DFT results

PBEsol gives Ga2HfMgO6 (R3, rhombohedral) a conventional cell volume (hexagonal axes, 30 atoms) of 315.3 Å³.